NbNa$_3$O$_8$ (space group I$\bar{4}$2m, no. 121)
functional: r²SCAN
unit cell volume: 293.0 Å³
number of atoms in the cell: 24

AuInSe (space group Cmme, no. 67)
functional: PBE+D3(BJ)
remark: doubtful: it relaxed to a cell whose proportions differ from the given one's by over 8%
unit cell volume (12 atoms): 386.0 Å³

Ni$_3$Y (space group Pm$\bar{3}$m, no. 221)
functional: PET-OMat-S (machine-learned potential)
unit cell volume: 56.89 Å³
number of atoms in the cell: 4
volume per atom: 14.22 Å³

CuMgSrAs$_2$ (space group P3m1, no. 156)
functional: PBE
unit cell volume: 116.7 Å³
number of formula units Z: 1

Cu$_2$Pt$_5$Zr (space group I4/mmm, no. 139)
functional: HSE06
unit cell volume: 237.9 Å³
number of atoms in the cell: 16
volume per atom: 14.87 Å³

YVO4 (space group I41/amd)
functional: r²SCAN
unit cell volume: 319.7 Å³
number of formula units Z: 4

Al$_2$GaP$_3$ (space group P$\bar{3}$m1, no. 164)
functional: vdW-DF2
unit cell volume (Z = 2): 225.1 Å³
volume per atom: 18.76 Å³

InOsO$_4$ (space group P2$_1$/c, no. 14)
functional: MACE-MPA-0 (machine-learned potential)
unit cell volume: 146.0 Å³
number of atoms in the cell: 12

Ti$_3$VSi$_4$ (space group Pmmm, no. 47)
functional: MACE-MPA-0 (machine-learned potential)
unit cell volume (Z = 1): 112.4 Å³

Sr$_2$NBr (space group R$\bar{3}$m, no. 166)
functional: PBE
unit cell volume (hexagonal axes, 12 atoms): 299.8 Å³
volume per atom: 24.98 Å³

TiCo (space group Pm$\bar{3}$m, no. 221)
functional: optB86b-vdW
unit cell volume (Z = 1): 25.74 Å³

ilmenite-type MnGeO3 (space group R-3)
functional: HSE06
unit cell volume (hexagonal axes): 312.3 Å³
number of formula units Z: 6
volume per atom: 10.41 Å³

ordered In$_{0.5}$Ga$_{0.5}$Se$_{0.25}$Te$_{0.75}$ (space group Fmm2, no. 42)
functional: PET-MAD-S 1.6 (machine-learned potential)
unit cell volume (32 atoms): 952.5 Å³
volume per atom: 29.76 Å³

Zr$_2$Al$_4$C$_5$ (space group R$\bar{3}$m, no. 166)
functional: LDA
unit cell volume (hexagonal axes, 33 atoms): 380.2 Å³
volume per atom: 11.52 Å³

Ga$_2$Au$_2$Mg$_2$Y (space group R$\bar{3}$m, no. 166)
functional: r²SCAN
unit cell volume (hexagonal axes, Z = 3): 418.5 Å³
volume per atom: 19.93 Å³

Mo$_2$CaAs$_2$ (space group I4/mmm, no. 139)
functional: PBEsol
unit cell volume: 195.1 Å³
number of atoms in the cell: 10
volume per atom: 19.51 Å³

ScWP$_3$O$_{12}$ (space group R$\bar{3}$, no. 148)
functional: r²SCAN
unit cell volume (hexagonal axes): 1443 Å³
number of atoms in the cell: 102
volume per atom: 14.15 Å³

AlSb (space group F-43m)
functional: PW91
unit cell volume (Z = 4): 239.9 Å³

Co$_5$Cr (space group C2/m, no. 12)
functional: PBEsol
remark: doubtful
unit cell volume (12 atoms): 123.7 Å³

CoFe (space group P-3m1)
functional: PBEsol
remark: doubtful
unit cell volume (4 atoms): 40.94 Å³
volume per atom: 10.23 Å³

GaB$_2$Sb$_3$ (space group Imm2, no. 44)
functional: r²SCAN
unit cell volume (12 atoms): 255.8 Å³

Al$_3$Ti$_6$CN$_2$ (space group C2/m, no. 12)
functional: r2SCAN+D3(BJ)
unit cell volume (Z = 2): 316.1 Å³

Bi$_2$RuY$_5$ (space group Pnma, no. 62)
functional: r2SCAN+rVV10
unit cell volume: 885.4 Å³
number of formula units Z: 4

ordered Al$_{0.5}$Ga$_{1.5}$Te$_3$ (space group P1, no. 1)
functional: B3LYP
unit cell volume (10 atoms): 350.4 Å³
volume per atom: 35.04 Å³